DFT results

Crystal; System; Functional; Remark; n-SBH shift relative to the undoped interface [eV]
In substituting for Ge at the NiGe(010)/Ge(001) interface; 0.78×10¹⁴/cm²; r²SCAN; "the Fermi level reaches a band edge; an idealized interface; this method failed its lab check"; 0.01
interfacial S occupying the As site at the Pt(001)/GaAs(001) contact; 1.56×10¹⁴/cm²; HSE06; "a coarse k-mesh; an idealized interface; the same calculation in r2SCAN failed its lab check on Si and Ge"; -0.22
substitutional Al on the Si site at the CoSi₂(001)/Si(001) interface with half an atomic plane of Co; 1.69×10¹⁴/cm²; r²SCAN; "an idealized interface; this method failed its lab check"; 0.03